amorphous Si0.7Hf0.3O2 on InSb by r2SCAN (remark: a learned potential made the glass; this method failed its lab check) => ρ (insulator) 3.711 g/cc, gate dielectric optical permittivity ε_opt 2.463
amorphous La0.7Al0.3O1.5/GaN stack by r2SCAN (remark: a learned potential made the glass) => ρ (insulator) 5.41 g/cc, gate dielectric optical permittivity ε_opt 3.78
amorphous Zr0.6Tm0.4O1.54N0.17/Si stack by r2SCAN (remark: a learned potential made the glass; this method failed its lab check) => ρ (insulator) 6.700 g/cc, gate dielectric optical permittivity ε_opt 4.433
amorphous Hf0.9B0.1O1.42N0.35/Si stack by r2SCAN (remark: a learned potential made the glass; this method failed its lab check) => ρ (insulator) 8.770 g/cc, gate dielectric optical permittivity ε_opt 4.537
amorphous Ga0.6Si0.4O1.7/4H-SiC stack by r2SCAN (remark: a learned potential made the glass) => ρ (insulator) 3.469 g/cc, gate dielectric optical permittivity ε_opt 2.606
amorphous HfxZr1−xO2 (x = 0.8)/GaN stack by r2SCAN (remark: a learned potential made the glass) => ρ (insulator) 8.292 g/cc, gate dielectric optical permittivity ε_opt 4.254
amorphous SiO2/InGaSb2 stack by r2SCAN (remark: a learned potential made the glass; this method failed its lab check) => ρ (insulator) 2.308 g/cc, gate dielectric optical permittivity ε_opt 2.179
amorphous P2O5/InAs stack by r2SCAN (remark: a learned potential made the glass; this method failed its lab check) => ρ (insulator) 1.923 g/cc, gate dielectric optical permittivity ε_opt 1.993
amorphous CaZrO3 on Ge by r2SCAN (remark: a learned potential made the glass; this method failed its lab check) => ρ (insulator) 4.048 g/cc, gate dielectric optical permittivity ε_opt 3.629
amorphous Ga0.6Hf0.4O1.7/GaN stack by r2SCAN (remark: a learned potential made the glass) => ρ (insulator) 6.637 g/cc, gate dielectric optical permittivity ε_opt 3.591
amorphous Hf0.9La0.1O1.95/4H-SiC stack by r2SCAN (remark: a learned potential made the glass) => ρ (insulator) 8.592 g/cc, gate dielectric optical permittivity ε_opt 4.111
amorphous P0.6Zr0.4O2.3 on 4H-SiC by r2SCAN (remark: a learned potential made the glass) => ρ (insulator) 3.006 g/cc, gate dielectric optical permittivity ε_opt 2.720
amorphous Mg0.7Be0.3O1 on 4H-SiC by r2SCAN (remark: a learned potential made the glass) => ρ (insulator) 2.767 g/cc, gate dielectric optical permittivity ε_opt 2.797
amorphous HfxGe1−xO2 (x = 0.6)/4H-SiC stack by r2SCAN (remark: a learned potential made the glass) => ρ (insulator) 6.587 g/cc, gate dielectric optical permittivity ε_opt 3.379
amorphous B0.9P0.1O1.6/Ge7Sn stack by r2SCAN (remark: a learned potential made the glass; this method failed its lab check) => ρ (insulator) 1.589 g/cc, gate dielectric optical permittivity ε_opt 1.922
amorphous Hf0.5Ti0.5O1.22N0.52/Si stack by r2SCAN (remark: a learned potential made the glass; this method failed its lab check) => ρ (insulator) 6.718 g/cc, gate dielectric optical permittivity ε_opt 5.600